Simulation summary

## monoclinic InSe
optB86b-vdW results
remark: doubtful: it includes the strain energy of another functional's geometry
relative energy vs. the P63/mmc polymorph: 1.87 meV/atom

## MgCaGe (Pnma), p-type transport
HSE06 + SOC results
largest ratio of power factor to scattering time at 300 K with a thermopower of at least 100 μV/K in magnitude: 2.5 ×10¹⁰ W/(m K² s)
largest ratio of power factor to scattering time at 900 K with a thermopower of at least 100 μV/K in magnitude: 33 ×10¹⁰ W/(m K² s)

## AgSH (Aem2)
r2SCAN+rVV10 results
remark: without LO-TO splitting
highest Γ-point phonon frequency: 2542 cm⁻¹

## AgPt6Rh (P4/mmm)
r2SCAN results
remark: metallic, and in good metals electrons carry most of the heat
K/G: 3.02
speed of longitudinal sound waves: 4.27 km/s
transverse sound velocity: 2.05 km/s
average sound velocity: 2.30 km/s
characteristic Debye temperature Θ: 276 K
κ_L,min: 0.75 W/m-K